formula; symmetry; theory; result
orthorhombic Y2SnGe2; Cmmm; DFT-r2SCAN; "Ge 4s PDOS per atom integrated over occupied states 1.3; germanium 4s band centre (filled states only, Fermi level at zero) -9.10 eV; Ge 4p PDOS per atom integrated over occupied states 2.9; germanium 4p band centre (filled states only, Fermi level at zero) -3.53 eV"
Mg4NiGa3; Pmm2; DFT-r2SCAN; "Ni 3d PDOS per atom integrated over occupied states 9.1; nickel 3d band centre (filled states only, Fermi level at zero) -1.63 eV; Ga 4s PDOS per atom integrated over occupied states 1.4; gallium 4s band centre (filled states only, Fermi level at zero) -6.48 eV; Ga 4p PDOS per atom integrated over occupied states 3.0; gallium 4p band centre (filled states only, Fermi level at zero) -3.08 eV"
rhombohedral Ba4HfO6; R-3c; DFT-r2SCAN; "Ba 5p PDOS per atom integrated over occupied states 5.9; centre of gravity of the occupied Ba 5p states with respect to the top of the valence band -10.97 eV; Hf 5d PDOS per atom integrated over occupied states 1.9; centre of gravity of the occupied Hf 5d states with respect to the top of the valence band -2.26 eV; O 2p PDOS per atom integrated over occupied states 5.3; centre of gravity of the occupied O 2p states with respect to the top of the valence band -1.32 eV"
monoclinic La8Co2Pt3; C2/m; DFT-r2SCAN; "La 5d PDOS per atom integrated over occupied states 2.1; lanthanum 5d band centre (filled states only, Fermi level at zero) -1.94 eV; La 4f PDOS per atom integrated over occupied states 0.2; lanthanum 4f band centre (filled states only, Fermi level at zero) -1.91 eV; Co 3d PDOS per atom integrated over occupied states 8.0; cobalt 3d band centre (filled states only, Fermi level at zero) -1.55 eV"
orthorhombic MgIrIn; Pmmm; DFT-r2SCAN; "Ir 5d PDOS per atom integrated over occupied states 8.4; iridium 5d band centre (filled states only, Fermi level at zero) -2.65 eV; In 5s PDOS per atom integrated over occupied states 1.2; indium 5s band centre (filled states only, Fermi level at zero) -6.37 eV; In 5p PDOS per atom integrated over occupied states 2.3; indium 5p band centre (filled states only, Fermi level at zero) -3.58 eV"
tetragonal Ba8HfTi7O24; I4mm; DFT-r2SCAN; "O 2p PDOS per atom integrated over occupied states 5.1; centre of gravity of the occupied O 2p states with respect to the top of the valence band -2.10 eV"
TcICl3; Cc; r²SCAN+rVV10; "Tc 4d PDOS per atom integrated over occupied states 5.3; centre of gravity of the occupied Tc 4d states with respect to the top of the valence band -3.07 eV; I 5p PDOS per atom integrated over occupied states 5.1; centre of gravity of the occupied I 5p states with respect to the top of the valence band -1.41 eV; Cl 3p PDOS per atom integrated over occupied states 5.3; centre of gravity of the occupied Cl 3p states with respect to the top of the valence band -3.26 eV"
tetragonal Ca2ScPt4Si3; P-4m2; DFT-r2SCAN; "Sc 3d PDOS per atom integrated over occupied states 1.9; scandium 3d band centre (filled states only, Fermi level at zero) -2.77 eV; Pt 5d PDOS per atom integrated over occupied states 9.1; platinum 5d band centre (filled states only, Fermi level at zero) -4.16 eV; Si 3p PDOS per atom integrated over occupied states 3.2; silicon 3p band centre (filled states only, Fermi level at zero) -3.85 eV"
monoclinic CoU2S5; C2/c; DFT-r2SCAN; "Co 3d PDOS per atom integrated over occupied states 7.7; cobalt 3d band centre (filled states only, Fermi level at zero) -1.81 eV; U 6d PDOS per atom integrated over occupied states 2.4; U 5f PDOS per atom integrated over occupied states 2.9; uranium 5f band centre (filled states only, Fermi level at zero) -1.07 eV; S 3p PDOS per atom integrated over occupied states 4.4"
rhombohedral Cs4SrGe3Se9; R3; r²SCAN+rVV10; "Cs 5p PDOS per atom integrated over occupied states 6.0; centre of gravity of the occupied Cs 5p states with respect to the top of the valence band -7.82 eV; Ge 4s PDOS per atom integrated over occupied states 1.3; centre of gravity of the occupied Ge 4s states with respect to the top of the valence band -9.07 eV; Ge 4p PDOS per atom integrated over occupied states 2.3; Se 4p PDOS per atom integrated over occupied states 4.8"
Rb3Sr2PaO6; C2/m; DFT-r2SCAN; "O 2p PDOS per atom integrated over occupied states 5.1; centre of gravity of the occupied O 2p states with respect to the top of the valence band -1.12 eV"
tetragonal V2Ni9Ga; P4/mmm; DFT-r2SCAN; "Ga 4p PDOS per atom integrated over occupied states 2.6; gallium 4p band centre (filled states only, Fermi level at zero) -4.56 eV"
CsErZnTe3; Cmcm; r²SCAN+rVV10; "Cs 5p PDOS per atom integrated over occupied states 6.0; centre of gravity of the occupied Cs 5p states with respect to the top of the valence band -8.62 eV; Er 5d PDOS per atom integrated over occupied states 1.9; Zn 3d PDOS per atom integrated over occupied states 10; centre of gravity of the occupied Zn 3d states with respect to the top of the valence band -7.00 eV; Te 5s PDOS per atom integrated over occupied states 1.8"
orthorhombic CaCoGe2; Cmcm; DFT-r2SCAN; "Co 3d PDOS per atom integrated over occupied states 8.1; cobalt 3d band centre (filled states only, Fermi level at zero) -1.59 eV; Ge 4s PDOS per atom integrated over occupied states 1.5; germanium 4s band centre (filled states only, Fermi level at zero) -8.73 eV; Ge 4p PDOS per atom integrated over occupied states 3.1; germanium 4p band centre (filled states only, Fermi level at zero) -3.32 eV"
orthorhombic SrPtAl3; Pnma; DFT-r2SCAN; "Pt 5d PDOS per atom integrated over occupied states 9.1; platinum 5d band centre (filled states only, Fermi level at zero) -4.41 eV; Al 3p PDOS per atom integrated over occupied states 2.3; aluminum 3p band centre (filled states only, Fermi level at zero) -3.06 eV"
tetragonal BaRh2GaSn; I4mm; DFT-r2SCAN; "Ba 5p PDOS per atom integrated over occupied states 5.9; barium 5p band centre (filled states only, Fermi level at zero) -13.47 eV; Rh 4d PDOS per atom integrated over occupied states 8.5; rhodium 4d band centre (filled states only, Fermi level at zero) -2.29 eV; Ga 4s PDOS per atom integrated over occupied states 1.3; gallium 4s band centre (filled states only, Fermi level at zero) -6.36 eV"
monoclinic RbGdP4O12; P21/c; DFT-r2SCAN; "P 3p PDOS per atom integrated over occupied states 1.1; centre of gravity of the occupied P 3p states with respect to the top of the valence band -5.40 eV; O 2p PDOS per atom integrated over occupied states 5.0; centre of gravity of the occupied O 2p states with respect to the top of the valence band -2.63 eV"
monoclinic V4W2Zn3C3; C2/c; DFT-r2SCAN; "V 3d PDOS per atom integrated over occupied states 4.0; vanadium 3d band centre (filled states only, Fermi level at zero) -2.61 eV; W 5d PDOS per atom integrated over occupied states 5.0; tungsten 5d band centre (filled states only, Fermi level at zero) -3.64 eV; Zn 3d PDOS per atom integrated over occupied states 9.9; zinc 3d band centre (filled states only, Fermi level at zero) -7.21 eV"
Bi2Sn4Se7; C2/m; r²SCAN+rVV10; "Bi 6s PDOS per atom integrated over occupied states 1.9; bismuth 6s band centre (filled states only, Fermi level at zero) -11.16 eV; Bi 6p PDOS per atom integrated over occupied states 2.3; Sn 5s PDOS per atom integrated over occupied states 1.9; tin 5s band centre (filled states only, Fermi level at zero) -6.11 eV; Sn 5p PDOS per atom integrated over occupied states 1.8"
rhombohedral Sb(SeO3)2; R3; r²SCAN+rVV10; "Sb 5s PDOS per atom integrated over occupied states 1.3; antimony 5s band centre (filled states only, Fermi level at zero) -7.84 eV; Sb 5p PDOS per atom integrated over occupied states 1.1; antimony 5p band centre (filled states only, Fermi level at zero) -6.70 eV; Se 4p PDOS per atom integrated over occupied states 2.1; selenium 4p band centre (filled states only, Fermi level at zero) -6.67 eV"
monoclinic Ba3AgNb2O9; C2/m; DFT-r2SCAN; "O 2p PDOS per atom integrated over occupied states 5.1; centre of gravity of the occupied O 2p states with respect to the top of the valence band -2.64 eV"
monoclinic Rb3LaCe2S6; C2/m; r²SCAN+rVV10; "Rb 4p PDOS per atom integrated over occupied states 6.0; centre of gravity of the occupied Rb 4p states with respect to the top of the valence band -11.80 eV; La 5d PDOS per atom integrated over occupied states 1.7; La 4f PDOS per atom integrated over occupied states 0.2; centre of gravity of the occupied La 4f states with respect to the top of the valence band -2.55 eV; Ce 5d PDOS per atom integrated over occupied states 1.7"
orthorhombic ZrFeZn2; Cmcm; DFT-r2SCAN; "Zr 4d PDOS per atom integrated over occupied states 3.5; zirconium 4d band centre (filled states only, Fermi level at zero) -1.81 eV; Fe 3d PDOS per atom integrated over occupied states 6.8; iron 3d band centre (filled states only, Fermi level at zero) -2.52 eV; Zn 3d PDOS per atom integrated over occupied states 9.9; zinc 3d band centre (filled states only, Fermi level at zero) -7.36 eV"
monoclinic CsRb2Ge2Br7; C2/m; r²SCAN+rVV10; "Ge 4p PDOS per atom integrated over occupied states 1.7; Br 4p PDOS per atom integrated over occupied states 5.5; centre of gravity of the occupied Br 4p states with respect to the top of the valence band -3.07 eV"